First-principles data

At the DFT (r2SCAN) level, Sr2BN2F (Pnma) (at 300 K) shows an intragranular κ$_{lat}$ along the a axis (grain size 100 nm) of 2.0 W/m·K, a κ$_L$ along b in a single 100 nm grain of 3.5 W/m·K and a single-grain lattice thermal conductivity κ$_l$ (c axis, 100 nm grain) of 1.5 W/m·K.
According to DFT (r2SCAN), GaCr$_3$TiSe$_8$ (R3m) (at 600 kelvin) has an intragranular κ$_{lat}$ along the a axis (grain size 100 nm) of 2.4 W/m·K, a κ$_L$ along b in a single 100 nm grain of 2.4 W/m·K and a single-grain lattice thermal conductivity κ$_l$ (c axis, 100 nm grain) of 2.2 W/m·K.
According to r2SCAN+rVV10, MgSnAsP (Cc) (at 600 kelvin) has an intragranular κ$_{lat}$ along the a axis (grain size 100 nm) of 3.1 W/m·K, a κ$_L$ along b in a single 100 nm grain of 2.8 W/m·K and a single-grain lattice thermal conductivity κ$_l$ (c axis, 100 nm grain) of 3.3 W/m·K.
According to r2SCAN+rVV10, Rb4La3YS8 (R-3m) (at 600 K) has an intragranular κ$_{lat}$ along the a axis (grain size 100 nm) of 1.3 W/m·K, a κ$_L$ along b in a single 100 nm grain of 1.3 W/m·K and a single-grain lattice thermal conductivity κ$_l$ (c axis, 100 nm grain) of 0.87 W/m·K.
According to r2SCAN+U, La$_2$MnGaO$_6$ (P2$_1$/c) (at 300 kelvin) has an intragranular κ$_{lat}$ along the a axis (grain size 100 nm) of 3.3 W/m·K, a κ$_L$ along b in a single 100 nm grain of 3.1 W/m·K and a single-grain lattice thermal conductivity κ$_l$ (c axis, 100 nm grain) of 2.9 W/m·K.
According to DFT (r2SCAN), BaMnSi$_2$S$_6$ (C2/c) (at 300 kelvin) has an intragranular κ$_{lat}$ along the a axis (grain size 100 nm) of 0.97 W/m·K, a κ$_L$ along b in a single 100 nm grain of 0.78 W/m·K and a single-grain lattice thermal conductivity κ$_l$ (c axis, 100 nm grain) of 1.5 W/m·K.
At the r2SCAN+U level, MgMn$_5$O$_8$ (I$\bar{4}$m2) (at 300 kelvin) shows an intragranular κ$_{lat}$ along the a axis (grain size 100 nm) of 9.6 W/m·K, a κ$_L$ along b in a single 100 nm grain of 9.6 W/m·K and a single-grain lattice thermal conductivity κ$_l$ (c axis, 100 nm grain) of 4.6 W/m·K.
According to DFT (r2SCAN), Y$_4$C$_7$ (P2$_1$/c) (at 600 kelvin) has an intragranular κ$_{lat}$ along the a axis (grain size 100 nm) of 3.2 W/m·K, a κ$_L$ along b in a single 100 nm grain of 1.4 W/m·K and a single-grain lattice thermal conductivity κ$_l$ (c axis, 100 nm grain) of 1.7 W/m·K.
At the DFT (r2SCAN) level, Ba$_2$ScO$_3$F (I4mm) (at 300 kelvin) shows an intragranular κ$_{lat}$ along the a axis (grain size 100 nm) of 3.4 W/m·K, a κ$_L$ along b in a single 100 nm grain of 3.4 W/m·K and a single-grain lattice thermal conductivity κ$_l$ (c axis, 100 nm grain) of 1.6 W/m·K.
At the r2SCAN+rVV10 level, Rb4LaCe3S8 (R-3m) (at 600 K) shows an intragranular κ$_{lat}$ along the a axis (grain size 100 nm) of 1.6 W/m·K, a κ$_L$ along b in a single 100 nm grain of 1.6 W/m·K and a single-grain lattice thermal conductivity κ$_l$ (c axis, 100 nm grain) of 0.95 W/m·K.
According to DFT (r2SCAN), Ba$_3$MgTaNbO$_9$ (P3m1) (at 300 kelvin) has an intragranular κ$_{lat}$ along the a axis (grain size 100 nm) of 3.8 W/m·K, a κ$_L$ along b in a single 100 nm grain of 3.8 W/m·K and a single-grain lattice thermal conductivity κ$_l$ (c axis, 100 nm grain) of 3.2 W/m·K.
According to DFT (r2SCAN), Sc$_3$IrO$_6$ (R$\bar{3}$) (at 600 kelvin) has an intragranular κ$_{lat}$ along the a axis (grain size 100 nm) of 4.3 W/m·K, a κ$_L$ along b in a single 100 nm grain of 4.3 W/m·K and a single-grain lattice thermal conductivity κ$_l$ (c axis, 100 nm grain) of 3.9 W/m·K.
According to DFT (r2SCAN), BYNO (Ba$_2$YNbO$_6$) (I4/m) (at 300 kelvin) has an intragranular κ$_{lat}$ along the a axis (grain size 100 nm) of 1.7 W/m·K, a κ$_L$ along b in a single 100 nm grain of 1.7 W/m·K and a single-grain lattice thermal conductivity κ$_l$ (c axis, 100 nm grain) of 1.9 W/m·K.
According to r2SCAN+U, cobalt metaborate (CoB$_2$O$_4$) (C2/c) (at 600 kelvin) has an intragranular κ$_{lat}$ along the a axis (grain size 100 nm) of 4.5 W/m·K, a κ$_L$ along b in a single 100 nm grain of 6.2 W/m·K and a single-grain lattice thermal conductivity κ$_l$ (c axis, 100 nm grain) of 8.9 W/m·K.
According to DFT (r2SCAN), K$_3$Tb(PO$_4$)$_2$ (P2$_1$/m) (at 300 kelvin) has an intragranular κ$_{lat}$ along the a axis (grain size 100 nm) of 0.92 W/m·K and a single-grain lattice thermal conductivity κ$_l$ (c axis, 100 nm grain) of 1.2 W/m·K.
According to r2SCAN+U, O3-NaCrO2 (R-3m) (at 600 K) has an intragranular κ$_{lat}$ along the a axis (grain size 100 nm) of 12 W/m·K, a κ$_L$ along b in a single 100 nm grain of 12 W/m·K and a single-grain lattice thermal conductivity κ$_l$ (c axis, 100 nm grain) of 3.7 W/m·K.
At the r2SCAN+rVV10 level, SrCaY4S8 (R3m, rhombohedral) (at 300 K) shows an intragranular κ$_{lat}$ along the a axis (grain size 100 nm) of 2.4 W/m·K, a κ$_L$ along b in a single 100 nm grain of 2.4 W/m·K and a single-grain lattice thermal conductivity κ$_l$ (c axis, 100 nm grain) of 2.5 W/m·K.
According to DFT (r2SCAN), BiCuZrS$_4$ (Imma) (at 300 kelvin) has an intragranular κ$_{lat}$ along the a axis (grain size 100 nm) of 1.5 W/m·K, a κ$_L$ along b in a single 100 nm grain of 1.3 W/m·K and a single-grain lattice thermal conductivity κ$_l$ (c axis, 100 nm grain) of 1.4 W/m·K.
At the DFT (r2SCAN) level, La$_3$BeSbS$_7$ (P6$_3$) (at 600 kelvin) shows an intragranular κ$_{lat}$ along the a axis (grain size 100 nm) of 0.60 W/m·K, a κ$_L$ along b in a single 100 nm grain of 0.60 W/m·K and a single-grain lattice thermal conductivity κ$_l$ (c axis, 100 nm grain) of 0.73 W/m·K.
According to r2SCAN+U, V$_2$SiO$_4$ (Pnma) (at 300 kelvin) has an intragranular κ$_{lat}$ along the a axis (grain size 100 nm) of 7.3 W/m·K, a κ$_L$ along b in a single 100 nm grain of 10 W/m·K and a single-grain lattice thermal conductivity κ$_l$ (c axis, 100 nm grain) of 13 W/m·K.
According to DFT (r2SCAN), Dy$_2$SnS$_5$ (Pbam) (at 600 kelvin) has an intragranular κ$_{lat}$ along the a axis (grain size 100 nm) of 1.1 W/m·K, a κ$_L$ along b in a single 100 nm grain of 1.4 W/m·K and a single-grain lattice thermal conductivity κ$_l$ (c axis, 100 nm grain) of 1.9 W/m·K.
According to r2SCAN+rVV10, TlDySe2 (R-3m) (at 600 K) has an intragranular κ$_{lat}$ along the a axis (grain size 100 nm) of 0.72 W/m·K, a κ$_L$ along b in a single 100 nm grain of 0.72 W/m·K and a single-grain lattice thermal conductivity κ$_l$ (c axis, 100 nm grain) of 0.47 W/m·K.
According to r2SCAN+rVV10, Na$_2$ZnGe$_2$Se$_6$ (I4/mcm) (at 300 kelvin) has an intragranular κ$_{lat}$ along the a axis (grain size 100 nm) of 0.59 W/m·K, a κ$_L$ along b in a single 100 nm grain of 0.59 W/m·K and a single-grain lattice thermal conductivity κ$_l$ (c axis, 100 nm grain) of 1.4 W/m·K.
According to DFT (r2SCAN), RuPSe (P21/c) (at 600 K) has an intragranular κ$_{lat}$ along the a axis (grain size 100 nm) of 8.3 W/m·K, a κ$_L$ along b in a single 100 nm grain of 8.5 W/m·K and a single-grain lattice thermal conductivity κ$_l$ (c axis, 100 nm grain) of 9.0 W/m·K.